Computed values

Calculations on Rb<sub>2</sub>AsOF<sub>5</sub> (I4mm) (+1% (110) biaxial strain, out-of-plane dimension fixed) with HSE06+BSE yield an E<sub>b</sub> (lowest direct exciton) of 2.962 eV.